First-principles data

| Crystal | Symmetry | Method | Result |
|---|---|---|---|
| C12H16BrNO3 | P-1, No. 2 | r2SCAN+rVV10 | electron effective mass m_e* (3° off the b-axis) 2.4 m_0; electron effective mass along an axis tilted 23 degrees from [1−11] 14 m_0; electron effective mass along an axis tilted 16 degrees from [10−1] 24 m_0 |
| ordered K0.5Na0.5ZnP | P-3m1, No. 164 | DFT (r2SCAN) | effective mass of electrons in the (001) plane 0.32 m_0; electron effective mass along the c axis 0.71 m_0 |
| BaSrMgS3 | Pnma, No. 62 | r2SCAN+rVV10 | electron effective mass along b 0.35 m_0; electron effective mass m_e* along the a direction 0.61 m_0; electron effective mass along the c axis 0.77 m_0 |
| KTlPdBr6 | C2, No. 5 | r2SCAN+rVV10 | effective mass of electrons at an angle of 17° to the normal of the ab plane 0.47 m_0; electron effective mass along b 0.71 m_0; electron effective mass along a direction 17° from [100] 2.6 m_0 |
| Li3CrH2O2 | Cmmm, No. 65 | DFT (r2SCAN) | electron effective mass along the c axis 1.4 m_0; electron effective mass m_e* along the a direction 2.9 m_0; electron effective mass along b 2.9 m_0 |
| Sr2Mg2Sb3 | C2/m, No. 12 | r2SCAN+rVV10 | effective electron mass at 17° to the a* axis 0.30 m_0; electron effective mass along b 0.41 m_0; effective mass of electrons at an angle of 17° to the crystallographic c axis 4.2 m_0 |
| C5H8N4O4 | Cc | r2SCAN+rVV10 | electron effective mass along the c axis 2.4 m_0; electron effective mass along b 4.5 m_0 |
| Ba8RhAs3Cl4 | R-3m, No. 166 | r2SCAN+rVV10 | effective mass of electrons in the (001) plane 1.3 m_0; electron effective mass along the c axis 1.0 m_0 |
| CuS2Cl | P2_1/c, No. 14 | r2SCAN+rVV10 | electron effective mass along b 0.86 m_0; electron effective mass along an axis tilted 25 degrees from [101] 2.0 m_0; electron effective mass along an axis tilted 2 degrees from [10−1] 5.4 m_0 |
| C10H8N2S2 | C222_1, No. 20 | r2SCAN+rVV10 | electron effective mass m_e* along the a direction 1.8 m_0; electron effective mass along the c axis 11 m_0; electron effective mass along b 15 m_0 |
| Bi2TiO5 | Cmcm | DFT (r2SCAN) | electron effective mass along the c axis 0.29 m_0; electron effective mass m_e* along the a direction 1.4 m_0; electron effective mass along b 2.5 m_0 |
| hydrohalite (NaCl·2H2O) | - | r2SCAN+rVV10 | electron effective mass along b 0.47 m_0; effective mass of electrons at an angle of 13° to the normal of the ab plane 0.48 m_0; electron effective mass along a direction 13° from [100] 0.50 m_0 |
| C17H13NO5 | P-1 | r2SCAN+rVV10 | effective mass of electrons (30° from the normal to the a–c plane) 10 m_0; electron effective mass along an axis tilted 5 degrees from [011] 21 m_0 |
| CsRb2BAs2 | C2/c | r2SCAN+rVV10 | electron effective mass along b 0.42 m_0; effective mass of electrons at an angle of 18° to the normal of the ab plane 0.48 m_0; electron effective mass along a direction 18° from [100] 0.59 m_0 |
| TiSeO3F2 | P21/c | r2SCAN+rVV10 | electron effective mass m_e* along the a direction 6.4 m_0; electron effective mass along b 9.2 m_0 |
| Mg5ZnCl12 | C2/m, No. 12 | r2SCAN+rVV10 | electron effective mass along b 0.93 m_0; electron effective mass m_e* along the a direction 0.93 m_0; effective electron mass along c* 1.9 m_0 |
| T2-phase NaNbO3 | - | DFT (r2SCAN) | effective mass of electrons in the (001) plane 0.65 m_0; electron effective mass along the c axis 0.30 m_0 |
| TlCuTc2O8 | C2/m, No. 12 | DFT (r2SCAN) | electron effective mass along a direction 2° from [100] 1.0 m_0; effective mass of electrons at an angle of 2° to the normal of the ab plane 1.8 m_0; electron effective mass along b 2.6 m_0 |
| Cu2GaCrO4 | P-3m1, No. 164 | r2SCAN+U | effective mass of electrons in the (001) plane 0.64 m_0; electron effective mass along the c axis 0.62 m_0 |
| CuV2Te2O10 | P-1 | DFT (r2SCAN) | electron effective mass along an axis tilted 3 degrees from [11−1] 3.4 m_0; electron effective mass along an axis tilted 6 degrees from [1−1−1] 11 m_0 |
| Tl3Cd2SbO6 | C2/m, No. 12 | DFT (r2SCAN) | electron effective mass along a direction 12° from [100] 0.17 m_0; effective mass of electrons at an angle of 12° to the normal of the ab plane 0.34 m_0; electron effective mass along b 0.45 m_0 |
| SiH3Te | P-1, No. 2 | r2SCAN+rVV10 | electron effective mass along b 0.030 m_0; electron effective mass along an axis tilted 20 degrees from [10−1] 14 m_0; electron effective mass along an axis tilted 5 degrees from [101] 23 m_0 |
| LaNI | C2/m, No. 12 | r2SCAN+rVV10 | electron effective mass along b 0.73 m_0; electron effective mass along a direction 2° from [100] 2.7 m_0 |
| K2FePu3O12 | C2/m | DFT (r2SCAN) | effective mass of electrons at an angle of 19° to the normal of the ab plane 3.9 m_0; electron effective mass along b 6.3 m_0; electron effective mass along a direction 19° from [100] 15 m_0 |
| Am5As2O10Cl | C2/m, No. 12 | DFT (r2SCAN) | electron effective mass along b 10 m_0; electron effective mass m_e* along the a direction 33 m_0 |
| CsPbSeF | R-3m | r2SCAN+rVV10 | effective mass of electrons in the (001) plane 0.81 m_0 |
| MnTi2S6 | C2/m, No. 12 | r2SCAN+rVV10 | electron effective mass along b 0.51 m_0; electron effective mass along an axis tilted 29 degrees from [101] 0.71 m_0; electron effective mass along an axis tilted 12 degrees from [10−1] 2.1 m_0 |
| RbAgZrSe3 | P2_1/m, No. 11 | r2SCAN+rVV10 | electron effective mass along b 0.39 m_0; effective electron mass at 4° to the a* axis 1.3 m_0; effective mass of electrons at an angle of 4° to the crystallographic c axis 3.5 m_0 |
| C12H12BrPS | P-1 | r2SCAN+rVV10 | effective electron mass at 11° to the a* axis 3.2 m_0; electron effective mass m_e* (2° off the b-axis) 9.6 m_0 |
| Rb2ReBr4F2 | C2/m | r2SCAN+rVV10 | electron effective mass along b 9.2 m_0; effective mass of electrons at an angle of 3° to the crystallographic c axis 12 m_0 |
| MnB2O4 | P2_1/c, No. 14 | r2SCAN+U | electron effective mass along an axis tilted 6 degrees from [10−1] 5.9 m_0; electron effective mass along b 7.7 m_0; electron effective mass along an axis tilted 6 degrees from [101] 12 m_0 |
| RbPb | I4_1/acd, No. 142 | DFT (r2SCAN) | effective mass of electrons in the (001) plane 0.37 m_0; electron effective mass along the c axis 0.42 m_0 |